Ag<sub>2</sub>Ca<sub>3</sub>Ir<sub>2</sub>N<sub>2</sub>Sr (Fmmm) by GGA-PBEsol => conventional cell volume 778.6 Å³, number of atoms in the cell 40, volume per atom 19.47 Å³
Mg8Sr3Er (P-4m2) by r²SCAN => unit-cell volume (12 atoms) 358.6 Å³
CuMg<sub>2</sub>Mn<sub>3</sub>O<sub>8</sub> (Cm) by r²SCAN => unit cell volume (28 atoms) 287.3 Å³, volume per atom 10.26 Å³
KLiMgS<sub>2</sub> (I-4m2) by r2SCAN+rVV10 => unit cell volume 218.0 Å³, number of formula units Z 2